Computed values

calcium indium aluminum hydride (CaIn2AlH4) (I-42m) / r2SCAN+rVV10 / unit cell volume (16 atoms) 253.0 Å³ / volume per atom 15.81 Å³
strontium titanium tin oxide (Sr2TiSnO6) (P4/mmm) / rigid-ion Morse (force field) / volume of the conventional unit cell (Z = 1) 127.8 Å³
lanthanum nickel antimonide (La6NiSb2) (P-62m) / r2SCAN+rVV10 / cell volume V 276.0 Å³ / number of formula units Z 1
silver copper tin sulfide (Ag2CuSnS4) (I-4) / r2SCAN / cell volume V 354.9 Å³ / number of formula units Z 2
scandium palladium germanide (Sc2PdGe) (P21/m) / r2SCAN / unit cell volume (8 atoms) 153.1 Å³
Ba2NiWO6 (Fm-3m) / r2SCAN+U / unit cell volume (Z = 4) 528.8 Å³
Al6 Ba4 O12 Se1 (I-43m) / r2SCAN / conventional cell volume (46 atoms) 869.6 Å³
ZnSiPSb (I212121) / r2SCAN / unit-cell volume (16 atoms) 366.6 Å³
Mg5RhZn intermetallic (P4/mmm) / HSE12s / unit cell volume (Z = 1) 138.8 Å³
Sc2Ti2BiSb (I4mm) / r2SCAN / unit cell volume 259.0 Å³ / number of atoms in the cell 12 / volume per atom 21.58 Å³
molybdenum chromium carbide (MoCr3C2) (P-3m1) / r2SCAN / unit cell volume (12 atoms) 130.0 Å³
barium iron tungsten nitride (Ba3FeWN5) (Pnma) / r2SCAN / cell volume (Z = 4) 774.4 Å³ / volume per atom 19.36 Å³